Simulation summary

Within r2SCAN meta-GGA, SnTl2O3 [Pnma] is found to have an electric field gradient V_zz at Sn of 8.83 ×10²¹ V/m² and a (V_xx − V_yy)/V_zz at the Sn site of 0.36. Within r2SCAN+rVV10, Cs2LiNbTe4 [Fddd] is found to have an electric field gradient V_zz at Cs of 4.88 ×10²¹ V/m², a (V_xx − V_yy)/V_zz at the Cs site of 0.95, an absolute value of the nuclear quadrupole coupling constant of cesium of 0.405 MHz, a Cs NQR frequency ν_NQR (highest line) of 0.078 MHz, an electric field gradient V_zz at Li of -0.057 ×10²¹ V/m² and a (V_xx − V_yy)/V_zz at the Li site of 0.22. Within r2SCAN meta-GGA, Ga2Mg2Ca [I4/mmm] is found to have an electric field gradient V_zz at Ca of 1.11 ×10²¹ V/m², a (V_xx − V_yy)/V_zz at the Ca site of 0.00, an absolute value of the nuclear quadrupole coupling constant of calcium of 1.09 MHz, a Ca NQR frequency ν_NQR (highest line) of 0.235 MHz, an electric field gradient V_zz at Mg of -0.62 ×10²¹ V/m² and a (V_xx − V_yy)/V_zz at the Mg site of 0.00. Within r2SCAN meta-GGA, Sn4Zn3PdBa2 [P-4m2] is found to have an electric field gradient V_zz at Ba of -2.76 ×10²¹ V/m², a (V_xx − V_yy)/V_zz at the Ba site of 0.25, an absolute value of the nuclear quadrupole coupling constant of barium of 15.8 MHz, a Ba NQR frequency ν_NQR (highest line) of 7.97 MHz, an electric field gradient V_zz at Pd of -0.34 ×10²¹ V/m² and a (V_xx − V_yy)/V_zz at the Pd site of 0.00. CuPSe3 [P42/mnm] was studied in r2SCAN meta-GGA, where its electric field gradient V_zz at Cu equals -1.27 ×10²¹ V/m², its (V_xx − V_yy)/V_zz at the Cu site equals 0.00, its absolute value of the nuclear quadrupole coupling constant of copper equals 6.78 MHz, its Cu NQR frequency ν_NQR (highest line) equals 3.39 MHz, its electric field gradient V_zz at P equals -1.97 ×10²¹ V/m² and its (V_xx − V_yy)/V_zz at the P site equals 0.38. hexagonal Laves phase Cr2Ta was studied in r2SCAN meta-GGA, where its electric field gradient V_zz at Ta equals 1.98 ×10²¹ V/m², its (V_xx − V_yy)/V_zz at the Ta site equals 0.00, its absolute value of the nuclear quadrupole coupling constant of tantalum equals 151 MHz and its Ta NQR frequency ν_NQR (highest line) equals 32.5 MHz. Within r2SCAN+rVV10, Ag5NaCl12 [P-1] is found to have an electric field gradient V_zz at Na of 1.19 ×10²¹ V/m², a (V_xx − V_yy)/V_zz at the Na site of 0.38, an absolute value of the nuclear quadrupole coupling constant of sodium of 3.00 MHz and a Na NQR frequency ν_NQR (highest line) of 1.54 MHz. V2TiAg2Te6 [C2/m] was studied in r2SCAN+rVV10, where its electric field gradient V_zz at Ag equals -1.43 ×10²¹ V/m², its (V_xx − V_yy)/V_zz at the Ag site equals 0.93, its electric field gradient V_zz at Ti equals -2.37 ×10²¹ V/m², its (V_xx − V_yy)/V_zz at the Ti site equals 0.93, its absolute value of the nuclear quadrupole coupling constant of titanium equals 14.1 MHz and its Ti NQR frequency ν_NQR (highest line) equals 2.75 MHz.